Calculated properties

At the DFT-r2SCAN level, Ag6In in C2/m, No. 12 shows a mean distance from the In site to its 12 nearest neighbours of 2.949 Å.